{"compound": "ZnInGaO4", "space_group": "R3m", "system": "Gd on Ga's site", "method": "DD-RSH-CAM", "remark": "4f levels left out", "donor level (+/0) above Ev [eV]": 0.96, "donor level (+/0) below Ec [eV]": 3.51}
{"compound": "Ca2SnO4", "space_group": "Pbam, #55", "system": "Ni(Sn)", "method": "r²SCAN with HSE06 band edges", "remark": "further charges may be stable", "double acceptor level (−/2−) above Ev [eV]": 3.18, "double acceptor level (−/2−) below Ec [eV]": 1.31}
{"compound": "wurtzite GaN", "space_group": "P63mc, #186", "system": "Mg(Ga)–Cd(Ga)", "method": "HSE06", "acceptor level (0/−) above Ev [eV]": 0.36, "acceptor level (0/−) below Ec [eV]": 2.84, "double acceptor level (−/2−) above Ev [eV]": 1.14, "double acceptor level (−/2−) below Ec [eV]": 2.06}
{"compound": "cubic Sc2O3", "system": "N(O)–Mg(Sc)", "method": "r2SCAN", "remark": "Mg_Sc–N_O(+4) can rearrange into a lower defect; the host may rearrange around Mg_Sc–N_O(+4)", "transition level (4+/3+) above Ev [eV]": -0.15}
{"compound": "Tl2SiS3", "space_group": "P-1, #2", "system": "Si(i)", "method": "HSE06", "remark": "further charges may be stable", "transition level (4+/3+) above Ev [eV]": 0.58, "transition level (4+/3+) below Ec [eV]": 2.06, "triple donor level (3+/2+) above Ev [eV]": 0.65, "triple donor level (3+/2+) below Ec [eV]": 1.99, "double donor level (2+/+) above Ev [eV]": 1.20, "double donor level (2+/+) below Ec [eV]": 1.44}
{"compound": "Li8PbO6", "space_group": "R-3, #148", "system": "N(O)", "method": "HSE06", "remark": "further charges may be stable", "transition level (3+/+) above Ev [eV]": 1.07, "transition level (3+/+) below Ec [eV]": 3.02, "donor level (+/0) above Ev [eV]": 1.23, "donor level (+/0) below Ec [eV]": 2.85, "acceptor level (0/−) above Ev [eV]": 2.42, "acceptor level (0/−) below Ec [eV]": 1.66}
{"compound": "SrSiO3", "space_group": "Pm-3m", "system": "C on O's site", "method": "r²SCAN with HSE06 band edges", "remark": "further charges may be stable", "transition level (4+/0) above Ev [eV]": 2.03, "transition level (4+/0) below Ec [eV]": 2.68, "acceptor level (0/−) above Ev [eV]": 3.56, "acceptor level (0/−) below Ec [eV]": 1.15, "double acceptor level (−/2−) above Ev [eV]": 4.41, "double acceptor level (−/2−) below Ec [eV]": 0.30}
{"compound": "LaSbS2Br2", "space_group": "P21/c, #14", "system": "V(La), reduced coordinates (0.38, 0.62, 0.26), position 4e", "method": "r²SCAN+rVV10 with HSE06 band edges", "remark": "further charges may be stable", "transition level (+/−) above Ev [eV]": 0.74, "transition level (+/−) below Ec [eV]": 2.25, "transition level (−/3−) above Ev [eV]": 1.60, "transition level (−/3−) below Ec [eV]": 1.39}
{"compound": "zircon-type HfSiO4", "system": "N(O)", "method": "r²SCAN with HSE06 band edges", "donor level (+/0) above Ev [eV]": 1.12, "donor level (+/0) below Ec [eV]": 6.12}
{"compound": "Ga2GeTe", "space_group": "I-42d, #122", "system": "Mg(Ga)", "method": "r²SCAN+rVV10 with HSE06 band edges", "acceptor level (0/−) above Ev [eV]": 0.01, "acceptor level (0/−) below Ec [eV]": 1.12}
{"compound": "ZrSi2O6", "space_group": "C2/c", "system": "Al on Zr's site", "method": "HSE06", "acceptor level (0/−) above Ev [eV]": 1.34, "acceptor level (0/−) below Ec [eV]": 5.45}
{"compound": "Mg5Se4S", "space_group": "Immm, #71", "system": "Tb(Mg), on the 4i (0, 0, 0.41) site", "method": "HSE06", "remark": "4f levels left out", "donor level (+/0) above Ev [eV]": 2.68, "donor level (+/0) below Ec [eV]": 0.01}